Simulation summary

r2SCAN+D4 predicts that monoclinic In4SiS3 (P2/c) has a conventional cell volume (16 atoms) of 348.5 Å³ and a volume per atom of 21.78 Å³.